First-principles data

amorphous Ge19Sb22Te59 was studied in r²SCAN with HSE06's shift (remark: a learned potential made the glass; this method failed a lab check: Tauc gap, between like materials), where its theoretical Tauc optical gap equals 0.595 eV. Sn on Be's site in BeSnP2 in I-42d was studied in DD-RSH-CAM (remark: further charges may be stable), where its E(+/2+) - E_VBM equals 1.56 eV, its E_CBM - E(+/2+) equals 0.14 eV, its E(0/+) - E_VBM equals 1.66 eV and its E_CBM - E(0/+) equals 0.04 eV. Mo4Ir in I4/m was studied in HSE, where its elastic stiffness c33 equals 409.8 GPa, its elastic stiffness c44 equals 114.8 GPa, its Voigt-Reuss-Hill Poisson ratio ν_VRH equals 0.341, its longitudinal sound speed in the polycrystalline material equals 5.925 km/s, its S-wave velocity of the polycrystalline material equals 2.909 km/s and its θD from elastic constants equals 393.0 K. A neutral native Sc interstitial in Mg2Sc6N in Fm-3m (periodic cell with 36 atoms) was studied in GGA-PBEsol, where its mean density of states in a window of roughly ±0.4 eV centred on EF equals 1.147 states/eV per atom. MnSn2Br6 in C2/m was studied in r²SCAN+U+rVV10, where its highest spin moment in any atom-centred sphere equals 4.53 μB. Within r²SCAN+rVV10, orthorhombic PtF4(110) with a hexagonal MoS2(0001) overlayer, lattice match 3 is found to have an ideal work of separation (W_sep) of 0.360 J/m^2, a shortest distance across the interface of 2.76 Å and a dipole potential step across the interface of -2.58 eV. BaSb2 in P21/m was studied in r²SCAN+rVV10, where its mean atomic volume equals 35.4 A^3/atom. Within r²SCAN, the (110) Li8Al surface in I4/mmm is found to have an adsorption energy of the undissociated N2 molecule with the r²SCAN meta-GGA of -1.35 eV.